Calculated properties

AlIS (space group Pca2_1) by diffusion Monte Carlo on cohesion (with LDA's fixed nodes) -> DMC atomization energy per atom 3.70 eV/atom
Ba6Mg7F26 (space group Immm) by r2SCAN meta-GGA -> shortest Mg–F distance 1.92 Å, shortest Ba–F distance 2.60 Å
CdMgTe5Zn3 (space group R3m) by MACE-MPA-0+D3(BJ) (machine-learned potential) -> c44 12.51 GPa, Poisson's ratio from the Hill-averaged bulk and shear moduli 0.353, polycrystalline P-wave velocity 3.602 km s⁻¹, transverse elastic wave velocity in the polycrystal 1.716 km s⁻¹, Debye temperature derived from elastic moduli 183.4 K
CoAlSi (space group F-43m) by r2SCAN meta-GGA -> mean atomic volume 14 Å³ per atom
GaRh2V (space group Fm-3m) by MS-PBEl -> density of states N(E) averaged over approximately EF ± 0.2 eV 1.166 states/eV per atom, average vF 1.687 10⁵ m/s, spin polarisation near the Fermi level 83.29 %, highest spin moment of any atom 1.346 Bohr magnetons
Hf (0001)–CaF2 (110) interface by r2SCAN+rVV10 (remark: this method failed a lab check: a work of adhesion's change between two substrates) -> work of separation 0.890 J/m^2, metal–substrate work of adhesion Wa (not exceeding 2σ_metal) 0.893 J/m^2, contact angle (CA) 126 degrees
Ba2BeP2 (space group Ibam), at 300 K by r2SCAN+rVV10 -> median free path ℓ of the phonons that carry heat 37 nm, median phonon group velocity (heat-carrying modes) 2.1 km s⁻¹, median lifetime of heat-carrying phonons 16 ps
Na3Tl3NiBr8 (space group R-3m) by r2SCAN+U+rVV10 -> Ni spin moment magnitude (with SOC) 1.67 Bohr magnetons
Ni8Ga (space group I4/mmm) by SevenNet-l3i5 (machine-learned potential) -> min. optical phonon freq. at Γ (imag. as negative) 141.2 1/cm
LiGaNpCl6 (space group P42nm) by r2SCAN+U -> ΔHf -1.8 eV/atom
LaSe5Sr4 (space group I4/mmm) by r2SCAN meta-GGA -> mean atomic volume 30 Å³ per atom
Mg3NpO6 (space group R-3) by r2SCAN shifted to the HSE06 gap -> index of refraction at 589 nm for light polarized perpendicular to the c-axis 1.96, index of refraction along c at a wavelength of 589 nm 1.95
C10H8N6Se2Zn (space group C2/c) by r2SCAN+rVV10 -> 1s-projected electron count per H site in the occupied bands 0.7, occupied H 1s band center relative to the valence band maximum -6.35 eV, 4p-projected electron count per Se site in the occupied bands 4.3, occupied Se 4p band center relative to the valence band maximum -1.12 eV
Ag6AsS6Sb (space group R3) by r2SCAN meta-GGA -> mean vibrational wavenumber of the Ag sublattice 65 1/cm, mean vibrational wavenumber of the Sb sublattice 116 1/cm, mean vibrational wavenumber of the As sublattice 162 1/cm, mean vibrational wavenumber of the S sublattice 236 1/cm
SiO2(amorphous)/HfO2(largely crystalline) with a layer of 75% Ba–25% Rb mixed oxide by r2SCAN with HSE06's opening (remark: a learned potential made the glass) -> calculated slab bandgap 4.418 eV
CuOScTe (space group P4/nmm) by r2SCAN shifted to the HSE06 gap -> calculated energy difference ΔE (absorption onset minus band gap) 0.86 eV, direct absorption onset at α = 10 μm⁻¹ 2.48 eV, direct absorption coefficient at 589 nm 0.99 per μm, limiting efficiency of a 0.5-micrometre-thick solar cell based on the direct absorption spectrum 12.1 %